compound, theory, remark, result
PtTeS/MoSeTe bilayer, HSE06 with r2SCAN's spin-orbit shift, "unreliable, as it has next to no gap", computed Eg(MoSeTe) 1.59 eV; computed Eg(PtTeS) 1.23 eV
MoTe2/GaTe bilayer, HSE06 with r2SCAN's spin-orbit shift, -, computed Eg(GaTe) 2.11 eV; computed Eg(MoTe2) 1.37 eV
ZrNCl/GaS bilayer, HSE06 with r2SCAN's spin-orbit shift, -, computed Eg(GaS) 3.30 eV; computed Eg(ZrNCl) 2.88 eV
Bi2Se3/CdPSe3 bilayer, HSE06 with r2SCAN's spin-orbit shift, -, computed Eg(CdPSe3) 2.37 eV; computed Eg(Bi2Se3) 0.915 eV